Calculated properties

## Cs₂Na₃LiBiAs (Pm)
LDA results
volume of the unit cell (Z = 1): 260.7 Å³
volume per atom: 32.58 Å³

## perovskite KMgF₃ (Pm-3m)
PET-MAD-S 1.6 (machine-learned potential) results
volume of the unit cell (Z = 1): 62.82 Å³

## α-GeS
LDA results
volume of the unit cell (Z = 4): 152.2 Å³

## Cd₄Pb₃S₆Se (R3m)
r2SCAN results
volume of the unit cell (hexagonal axes, Z = 3): 1243 Å³

## CoNiC₂ (Amm2)
PBE results
volume of the unit cell: 64.60 Å³
number of formula units Z: 2

## SnGeO4 (I41/a)
PBEsol results
volume of the unit cell: 249.4 Å³
number of atoms in the cell: 24
volume per atom: 10.39 Å³

## ZrMoSi (Pnma)
PBEsol results
volume of the unit cell: 198.0 Å³
number of formula units Z: 4
volume per atom: 16.50 Å³

## LaLuO₃ (P3m1)
SevenNet-l3i5 (machine-learned potential) results
volume of the unit cell (5 atoms): 73.70 Å³
volume per atom: 14.74 Å³

## low-temperature argyrodite Cu₈GeS₆
HSEsol results
volume of the unit cell: 465.6 Å³
number of atoms in the cell: 30

## Th₃MnAl₃Ge₂ (P-62m)
PBE results
volume of the unit cell: 192.2 Å³
number of formula units Z: 1
volume per atom: 21.35 Å³

## Ba₂CaIrO₆ (Fm-3m)
MACE-MPA-0 (machine-learned potential) results
remark: not the ground state
volume of the unit cell: 604.7 Å³
number of formula units Z: 4

## C2H2N4O12 (P21/c)
PET-OMat-S+D3(BJ) (machine-learned potential) results
volume of the unit cell: 481.5 Å³
number of atoms in the cell: 40
volume per atom: 12.04 Å³